Calculated properties

[r2SCAN meta-GGA] ScPd2Cu2 [C2/m]: resistivity × MFP, worst axis = 13.0 ×10⁻¹⁶ Ω m²